First-principles data

ZrSe2 (zirconium diselenide) in I4/m was studied in r²SCAN+rVV10 shifted to the HSE06 gap, where its theoretical E_onset − Eg equals 0.15 eV, its direct optical absorption onset E_onset at 10 μm⁻¹ equals 1.93 eV, its α_dir(589 nm) equals 14 per μm and its η_max of an ideal 0.5 μm thick solar cell (direct transitions only) equals 28.4 %.
Within r²SCAN+rVV10 shifted to the HSE06 gap, Cs2PoI4 in I4/mmm is found to have a theoretical E_onset − Eg of 1.12 eV, a direct optical absorption onset E_onset at 10 μm⁻¹ of 3.45 eV, an α_dir(589 nm) of 0.00 per μm and a η_max of an ideal 0.5 μm thick solar cell (direct transitions only) of 6.5 %.
Within r²SCAN+rVV10 shifted to the HSE06 gap, Na3Ce3PaS8 in R-3m is found to have a theoretical E_onset − Eg of 0.09 eV, a direct optical absorption onset E_onset at 10 μm⁻¹ of 1.79 eV, an α_dir(589 nm) of 7.9 per μm and a η_max of an ideal 0.5 μm thick solar cell (direct transitions only) of 25.7 %.
Within r²SCAN shifted to the HSE06 gap, CaPb2PuO6 in P2_1/c is found to have a theoretical E_onset − Eg of 0.17 eV, a direct optical absorption onset E_onset at 10 μm⁻¹ of 3.64 eV, an α_dir(589 nm) of 0.00 per μm and a η_max of an ideal 0.5 μm thick solar cell (direct transitions only) of 8.4 %.
Dy2TmN3 in P-3m1 was studied in r²SCAN shifted to the HSE06 gap (remark: 4f levels left out), where its theoretical E_onset − Eg equals 0.46 eV, its direct optical absorption onset E_onset at 10 μm⁻¹ equals 1.43 eV, its α_dir(589 nm) equals 21 per μm and its η_max of an ideal 0.5 μm thick solar cell (direct transitions only) equals 18.8 %.
Y7RhBr12 in R-3 was studied in r²SCAN+rVV10 shifted to the HSE06 gap, where its theoretical E_onset − Eg equals 0.01 eV, its direct optical absorption onset E_onset at 10 μm⁻¹ equals 0.72 eV, its α_dir(589 nm) equals 15 per μm and its η_max of an ideal 0.5 μm thick solar cell (direct transitions only) equals 13.6 %.
MgB9N in R-3m was studied in r²SCAN shifted to the HSE06 gap, where its theoretical E_onset − Eg equals 0.67 eV, its direct optical absorption onset E_onset at 10 μm⁻¹ equals 4.09 eV, its α_dir(589 nm) equals 0.00 per μm and its η_max of an ideal 0.5 μm thick solar cell (direct transitions only) equals 4.9 %.
Cr2P3TeO12 in Cc was studied in r²SCAN+U shifted to the HSE06 gap, where its theoretical E_onset − Eg equals 0.37 eV, its direct optical absorption onset E_onset at 10 μm⁻¹ equals 3.31 eV, its α_dir(589 nm) equals 0.00 per μm and its η_max of an ideal 0.5 μm thick solar cell (direct transitions only) equals 5.0 %.
Within r²SCAN+rVV10 shifted to the HSE06 gap, Pb3As2Te2S4 in R-3m is found to have a theoretical E_onset − Eg of 0.22 eV, a direct optical absorption onset E_onset at 10 μm⁻¹ of 1.53 eV, an α_dir(589 nm) of 49 per μm and a η_max of an ideal 0.5 μm thick solar cell (direct transitions only) of 17.2 %.
Within r²SCAN shifted to the HSE06 gap, BaLaCuS3 in Pnma is found to have a theoretical E_onset − Eg of 0.20 eV, a direct optical absorption onset E_onset at 10 μm⁻¹ of 3.23 eV, an α_dir(589 nm) of 0.79 per μm and a η_max of an ideal 0.5 μm thick solar cell (direct transitions only) of 17.3 %.
Within r²SCAN shifted to the HSE06 gap + spin-orbit coupling, Cs5BiO in Immm is found to have a theoretical E_onset − Eg of 0.21 eV, a direct optical absorption onset E_onset at 10 μm⁻¹ of 1.64 eV, an α_dir(589 nm) of 18 per μm and a η_max of an ideal 0.5 μm thick solar cell (direct transitions only) of 9.9 %.
KO2 in C2/c was studied in r²SCAN shifted to the HSE06 gap, where its theoretical E_onset − Eg equals 0.04 eV, its direct optical absorption onset E_onset at 10 μm⁻¹ equals 2.86 eV, its α_dir(589 nm) equals 0.00 per μm and its η_max of an ideal 0.5 μm thick solar cell (direct transitions only) equals 3.9 %.
Within r²SCAN shifted to the HSE06 gap + spin-orbit coupling, SbTeCl in P3m1 is found to have a theoretical E_onset − Eg of 0.21 eV, a direct optical absorption onset E_onset at 10 μm⁻¹ of 2.10 eV, an α_dir(589 nm) of 10 per μm and a η_max of an ideal 0.5 μm thick solar cell (direct transitions only) of 27.1 %.
Within r²SCAN shifted to the HSE06 gap + spin-orbit coupling, LiGe3SbTe5 in R3m is found to have a theoretical E_onset − Eg of 0.09 eV, a direct optical absorption onset E_onset at 10 μm⁻¹ of 1.19 eV, an α_dir(589 nm) of 100 per μm and a η_max of an ideal 0.5 μm thick solar cell (direct transitions only) of 21.4 %.
Within r²SCAN+U shifted to the HSE06 gap, FeBrO2 in P2/c is found to have a theoretical E_onset − Eg of 0.45 eV, a direct optical absorption onset E_onset at 10 μm⁻¹ of 1.94 eV, an α_dir(589 nm) of 11 per μm and a η_max of an ideal 0.5 μm thick solar cell (direct transitions only) of 18.8 %.
Mg2V3O8 in C2/m was studied in r²SCAN+U shifted to the HSE06 gap, where its theoretical E_onset − Eg equals 0.34 eV, its direct optical absorption onset E_onset at 10 μm⁻¹ equals 2.93 eV, its α_dir(589 nm) equals 0.00 per μm and its η_max of an ideal 0.5 μm thick solar cell (direct transitions only) equals 8.6 %.
Within r²SCAN+rVV10 shifted to the HSE06 gap, C10H12O2S4W in P-1 is found to have a theoretical E_onset − Eg of 0.00 eV, a direct optical absorption onset E_onset at 10 μm⁻¹ of 1.97 eV and a η_max of an ideal 0.5 μm thick solar cell (direct transitions only) of 23.4 %.
Within r²SCAN+rVV10 shifted to the HSE06 gap, Na2SrBiH in P4/mmm is found to have a theoretical E_onset − Eg of 1.06 eV, a direct optical absorption onset E_onset at 10 μm⁻¹ of 2.11 eV, an α_dir(589 nm) of 10 per μm and a η_max of an ideal 0.5 μm thick solar cell (direct transitions only) of 7.5 %.
Within r²SCAN+U shifted to the HSE06 gap, NiNbO4 in I4_1md is found to have a theoretical E_onset − Eg of 0.01 eV, a direct optical absorption onset E_onset at 10 μm⁻¹ of 2.20 eV, an α_dir(589 nm) of 0.00 per μm and a η_max of an ideal 0.5 μm thick solar cell (direct transitions only) of 19.5 %.
Within r²SCAN+rVV10 shifted to the HSE06 gap, Rb3ZrSe3 in C2/m is found to have a theoretical E_onset − Eg of 0.38 eV, a direct optical absorption onset E_onset at 10 μm⁻¹ of 3.23 eV, an α_dir(589 nm) of 3.8 per μm and a η_max of an ideal 0.5 μm thick solar cell (direct transitions only) of 22.3 %.
Within r²SCAN+rVV10 shifted to the HSE06 gap, YbInBr3 in Cmcm is found to have a theoretical E_onset − Eg of 0.04 eV, a direct optical absorption onset E_onset at 10 μm⁻¹ of 2.67 eV, an α_dir(589 nm) of 0.00 per μm and a η_max of an ideal 0.5 μm thick solar cell (direct transitions only) of 13.8 %.
Ca7TiN6 in Ibam was studied in r²SCAN shifted to the HSE06 gap, where its theoretical E_onset − Eg equals 0.50 eV, its direct optical absorption onset E_onset at 10 μm⁻¹ equals 3.30 eV, its α_dir(589 nm) equals 0.00 per μm and its η_max of an ideal 0.5 μm thick solar cell (direct transitions only) equals 7.3 %.
TlAgO(SeO4) in C2/c was studied in r²SCAN shifted to the HSE06 gap, where its theoretical E_onset − Eg equals 0.17 eV, its direct optical absorption onset E_onset at 10 μm⁻¹ equals 4.15 eV, its α_dir(589 nm) equals 0.80 per μm and its η_max of an ideal 0.5 μm thick solar cell (direct transitions only) equals 16.7 %.
Within r²SCAN+rVV10 shifted to the HSE06 gap, K2TiPoS2 in Cmcm is found to have a theoretical E_onset − Eg of 0.64 eV, a direct optical absorption onset E_onset at 10 μm⁻¹ of 2.00 eV, an α_dir(589 nm) of 27 per μm and a η_max of an ideal 0.5 μm thick solar cell (direct transitions only) of 18.5 %.
Na2MgZr2Se6 in C2/m was studied in r²SCAN+rVV10 shifted to the HSE06 gap, where its theoretical E_onset − Eg equals 0.67 eV, its direct optical absorption onset E_onset at 10 μm⁻¹ equals 2.51 eV, its α_dir(589 nm) equals 0.00 per μm and its η_max of an ideal 0.5 μm thick solar cell (direct transitions only) equals 10.0 %.
Within r²SCAN shifted to the HSE06 gap, PbYAgS3 in C2/m is found to have a theoretical E_onset − Eg of 0.32 eV, a direct optical absorption onset E_onset at 10 μm⁻¹ of 3.02 eV, an α_dir(589 nm) of 0.36 per μm and a η_max of an ideal 0.5 μm thick solar cell (direct transitions only) of 15.3 %.
Within r²SCAN shifted to the HSE06 gap, Ir2S3 in R-3c is found to have a theoretical E_onset − Eg of 0.17 eV, a direct optical absorption onset E_onset at 10 μm⁻¹ of 2.37 eV, an α_dir(589 nm) of 0.00 per μm and a η_max of an ideal 0.5 μm thick solar cell (direct transitions only) of 16.8 %.
Cs2Cu2PaSe4 in C2/m was studied in r²SCAN+rVV10 shifted to the HSE06 gap, where its theoretical E_onset − Eg equals 0.36 eV, its direct optical absorption onset E_onset at 10 μm⁻¹ equals 3.48 eV, its α_dir(589 nm) equals 0.67 per μm and its η_max of an ideal 0.5 μm thick solar cell (direct transitions only) equals 15.5 %.
Ti2Ni2GaSb in I-42d was studied in r²SCAN shifted to the HSE06 gap, where its theoretical E_onset − Eg equals 0.33 eV, its direct optical absorption onset E_onset at 10 μm⁻¹ equals 1.45 eV, its α_dir(589 nm) equals 64 per μm and its η_max of an ideal 0.5 μm thick solar cell (direct transitions only) equals 18.1 %.
Cs3La2TbTe6 in C2/m was studied in r²SCAN+rVV10 shifted to the HSE06 gap (remark: 4f levels left out), where its theoretical E_onset − Eg equals 0.59 eV, its direct optical absorption onset E_onset at 10 μm⁻¹ equals 2.80 eV, its α_dir(589 nm) equals 0.00 per μm and its η_max of an ideal 0.5 μm thick solar cell (direct transitions only) equals 6.9 %.
Within r²SCAN shifted to the HSE06 gap, tetragonal lead bismuth niobate is found to have a theoretical E_onset − Eg of 1.62 eV, a direct optical absorption onset E_onset at 10 μm⁻¹ of 4.27 eV, an α_dir(589 nm) of 0.00 per μm and a η_max of an ideal 0.5 μm thick solar cell (direct transitions only) of 0.1 %.
Within r²SCAN+rVV10 shifted to the HSE06 gap, RhPoCl in C2/m is found to have a theoretical E_onset − Eg of 0.19 eV, a direct optical absorption onset E_onset at 10 μm⁻¹ of 2.04 eV, an α_dir(589 nm) of 17 per μm and a η_max of an ideal 0.5 μm thick solar cell (direct transitions only) of 25.2 %.